DFT results

Crystal  Space group  Functional  Result
C20H15ClN2O  P-1  r2SCAN+rVV10  density of states effective mass for electrons 5.8 mₑ; electron effective density of states (Nc) at 300 K 3.5e+20 per cm³; energy of the next conduction band above the lowest one 0.16 eV; hole effective mass 2.2 mₑ; density of states effective mass of holes 2.8 mₑ; effective density of states in the valence band at 300 K 1.2e+20 per cm³
TlI3 (thallium triiodide)  Pnma  r2SCAN+rVV10  density of states effective mass for electrons 1.9 mₑ; electron effective density of states (Nc) at 300 K 6.4e+19 per cm³; energy of the next conduction band above the lowest one 0.00 eV; hole effective mass 1.2 mₑ; density of states effective mass of holes 3.1 mₑ; effective density of states in the valence band at 300 K 1.3e+20 per cm³
C30H28Cu2N6O12  P-1  r2SCAN+rVV10  density of states effective mass for electrons 13 mₑ; electron effective density of states (Nc) at 300 K 1.1e+21 per cm³; energy offset of the next same-spin conduction band 0.92 eV; hole effective mass 13 mₑ; intralayer hole effective mass 11 mₑ; density of states effective mass of holes 7.1 mₑ
SrEuF4  P4/mmm  DFT-r2SCAN  density of states effective mass for electrons 0.32 mₑ; electron effective density of states (Nc) at 300 K 4.6e+18 per cm³; energy offset of the next same-spin conduction band 0.92 eV; energy separation to the opposite-spin conduction band minimum 0.27 eV; density of states effective mass of holes 25 mₑ; effective density of states in the valence band at 300 K 3.2e+21 per cm³
RbTlCdO2  C2/m  r2SCAN+rVV10  density of states effective mass for electrons 0.82 mₑ; electron effective density of states (Nc) at 300 K 1.9e+19 per cm³; energy of the next conduction band above the lowest one 0.89 eV; hole effective mass 2.3 mₑ; density of states effective mass of holes 4.6 mₑ; effective density of states in the valence band at 300 K 2.5e+20 per cm³
Li2CaSnBr6  R3  r2SCAN+rVV10  density of states effective mass for electrons 1.2 mₑ; electron effective density of states (Nc) at 300 K 3.1e+19 per cm³; energy of the next conduction band above the lowest one 0.44 eV; hole effective mass 3.6 mₑ; density of states effective mass of holes 11 mₑ; effective density of states in the valence band at 300 K 9e+20 per cm³
HfS2 (hafnium disulfide)  P6_3/mmc  r2SCAN+rVV10  density of states effective mass for electrons 1.5 mₑ; electron effective density of states (Nc) at 300 K 4.7e+19 per cm³; energy of the next conduction band above the lowest one 0.22 eV; hole effective mass 0.71 mₑ; density of states effective mass of holes 3.4 mₑ; effective density of states in the valence band at 300 K 1.6e+20 per cm³
Fr2AuBr7  I4/mmm  r2SCAN+rVV10  density of states effective mass for electrons 1.5 mₑ; electron effective density of states (Nc) at 300 K 4.6e+19 per cm³; energy of the next conduction band above the lowest one 0.72 eV; hole effective mass 0.95 mₑ; density of states effective mass of holes 8.7 mₑ; effective density of states in the valence band at 300 K 6.4e+20 per cm³